DFT results

YBCO (Ba2YCu3O7); r2SCAN+rVV10; conventional cell volume 169.8 Å³; number of atoms in the cell 13
As₂In₃P (C222₁); DFT (r2SCAN); unit-cell volume (24 atoms) 660.8 Å³; volume per atom 27.54 Å³
Mo4Ru (I4/m); PET-OMat-S (machine-learned potential); unit-cell volume (10 atoms) 154.3 Å³
La₂S₄Sn (I4̄2d); r2SCAN+rVV10; volume of the conventional unit cell 665.0 Å³; number of formula units Z 4; volume per atom 23.75 Å³
Bi₂ClISe₂ (Cm); r2SCAN+D3(BJ)-ATM; conventional cell volume 799.7 Å³; number of formula units Z 4; volume per atom 33.32 Å³
Cl₄CsHgLi (P2); HSEsol; volume of the conventional unit cell 218.8 Å³; number of atoms in the cell 7
WPdSi (Pnma); DFT (PBE); volume of the conventional unit cell 177.1 Å³; number of atoms in the cell 12
BiCu₄In₄Sb₃ (P4̄3m); hybrid DFT (HSE06); unit cell volume 273.6 Å³; number of atoms in the cell 12
CoGe₄La₄N₄Pd₃ (I4̄2m); DFT (PBEsol); unit cell volume (Z = 2) 534.6 Å³
Lu2CoAl8 (P4/mmm); DFT (PBEsol); cell volume V (Z = 1) 187.3 Å³
C₂NbSi (P3m1); MACE-MPA-0 (machine-learned potential); unit cell volume (4 atoms) 50.34 Å³
Mg2TeSe (R32); HSE06+D3; unit cell volume (hexagonal axes) 1276 Å³; number of formula units Z 9; volume per atom 35.45 Å³
ScInN2 (P4/mmm); DFT (PBE); unit cell volume 49.23 Å³; number of atoms in the cell 4; volume per atom 12.31 Å³
Au₂Ca₃In (P4/mmm); DFT (r2SCAN); unit cell volume (6 atoms) 150.3 Å³
CuIrMgZr (F4̄3m); hybrid DFT (HSE06); conventional cell volume (16 atoms) 260.7 Å³; volume per atom 16.29 Å³
FeP₂U₂ (P6₃/mmc); DFT (PBE); cell volume V (Z = 2) 181.3 Å³; volume per atom 18.13 Å³